Simulation summary

compound  symmetry  case  functional  remark  electron effective mass m* [mₑ]
Br6 Ga1 Ti1 Tl2  P-1, No. 2  -  r2SCAN+U+rVV10  -  3.40
C6H2N10O10  P2_1/c, No. 14  -  r2SCAN+rVV10  -  13.00
Au1 La2 Li1 O2 Te2  P-4m2, No. 115  in the unit cell of LiLa2AuO2Se2  HSE  -  0.33
C52H46O4  P-1, No. 2  -  r2SCAN+rVV10  doubtful: the cell isn't fully relaxed  8.55
K3Na3MgBr8  R-3m  -  r2SCAN+rVV10  -  0.38
C16H18N4O4  P-1  -  r2SCAN+rVV10  -  3.10
Mg2 P1 Rb2 Sb1  P4mm, No. 99  -  r²SCAN  -  0.21
CeTiO3Br  C2/m  -  r2SCAN+U  -  11.00
F8 Na2 Sr1 W1  Pmmm, No. 47  -  r2SCAN+U  -  1.90
Na2 S6 Sc2 Te1  C2/m, No. 12  -  r²SCAN  -  2.30
Eu1 Ho2 S4  Pnma, No. 62  -  r²SCAN  -  0.64
Bi1 Nb1 O6 Sn2  R3, No. 146  under uniaxial strain of +4.5% in the [11-20] direction  HSE  -  1.02
Ba3 Bi2 Ca1 O9  P-3m1, No. 164  -  r²SCAN  -  0.25
Ga1 Nb2 Rh2 Sb1  I-42d, No. 122  -  r²SCAN  -  0.29
alpha-Cs3Sb2Cl9  P-3m1  -  r2SCAN+rVV10  -  0.83
F2 Fr1 H1 O6 S2  C2/c, No. 15  -  r²SCAN  -  0.53
O6 Te1 Zn3  R3, No. 146  -  r²SCAN  -  0.27
Cl2 Pb1 S1 Sr1  P2/m, No. 10  in the unit cell of SrCaSCl2  HSE  -  0.53
C2H6Te2  C2/c  -  r2SCAN+rVV10  -  0.44
LaInZnTe3  Cmcm  -  GGA-PBEsol  -  0.51
C4H8Cd3N6O10S2  P2_1/c, No. 14  -  r2SCAN+rVV10  -  0.63
Ce2 N6 Na3 Np1  C2/m, No. 12  -  r²SCAN  -  27.00
Ga2 In1 Na1 S4  I4/m, No. 87  -  GGA-PBEsol  -  0.43
Ce1 N4 Sr2 Zr1  P2/m, No. 10  superlattice with 1/1 periodicity  r²SCAN  doubtful  0.39
Fr2 Pd3 S4  Fmmm, No. 69  -  r2SCAN+rVV10  -  1.10
Bi1 Co1 Th1  F-43m, No. 216  -  r²SCAN  -  0.48
Mn1 S4 Y2  Fd-3m, No. 227  under uniaxial strain of +2% in the [001] direction  rSCAN  -  0.29
C14H8S6  P21/c  -  mBEEF  -  2.50
Bi1 Br1 O2 Sn1  I4mm, No. 107  -  LDA (VWN)  -  0.27
Ce2 Cs3 Np1 Te6  C2/m, No. 12  -  r2SCAN+rVV10  -  27.00
Br5 Co1 K1 Pb1  C2/c, No. 15  -  r2SCAN+U+rVV10  -  13.00
Cd3 S1 Te3 Zn1  Amm2, No. 38  -  HSE  -  0.13